r2SCAN meta-GGA gives the L12 PtCu3 (311) surface (film 6.6 angstroms in thickness) a work function of 4.81 eV.